Simulation summary

Formula & Space group & Functional & Result \\
\hline
ordered HgSe0.5S0.5 & P3m1, #156 & r2SCAN+rVV10 & unit cell volume 109.1 Å³; number of atoms in the cell 4 \\
Li2Ba7Cd2P12O40 & P-1, #2 & DFT (r2SCAN) & unit cell volume (Z = 1) 896.1 Å³ \\
intermetallic TiGa3 & P6_3/mmc, #194 & DFT (r2SCAN) & conventional cell volume 126.8 Å³; number of formula units Z 2 \\
HfZr5Al3N3 & Cm & r2SCAN+rVV10+SOC & cell volume V (24 atoms) 388.6 Å³ \\
dysprosium cobalt platinum arsenide (Dy2Co2Pt6As) & Amm2, #38 & DFT (PBE) & unit cell volume (Z = 2) 390.3 Å³ \\
LiBiO3 & R-3 & hybrid DFT (HSE06) & volume of the unit cell (hexagonal axes) 375.0 Å³; number of atoms in the cell 30 \\
BaGaGeH & P3m1, #156 & DFT (r2SCAN) & conventional cell volume (4 atoms) 85.12 Å³ \\
Cr3BO6 & Pnma & DFT (r2SCAN) & volume of the conventional unit cell (Z = 4) 366.0 Å³; volume per atom 9.150 Å³ \\
bismuth molybdenum oxide (Bi3MoO7) & C2, #5 & r2SCAN+U & cell volume 653.4 Å³; number of formula units Z 4 \\
P & I213 & DFT (r2SCAN) & volume of the unit cell 155.8 Å³; number of atoms in the cell 8 \\
chromium nickel antimonide (CrNi6Sb) & P4/mmm, #123 & DFT (PBEsol) & cell volume V 92.58 Å³; number of formula units Z 1 \\
barium strontium tungsten oxide (Ba2SrWO6) & Fm-3m, #225 & HSEsol & cell volume 618.5 Å³; number of formula units Z 4 \\